Computed values

compound & symmetry & case & theory & B binding energy (one added atom) [eV] & lattice volume expansion due to a single boron interstitial [Å3] & difference in total cell magnetic moment (with minus without one interstitial B atom) [μ_B] \\
\hline
Ti$_3$Se & Cmcm, No. 63 & boron interstitial defect & DFT-r2SCAN & 1.05 & 7.2 & 0.00 \\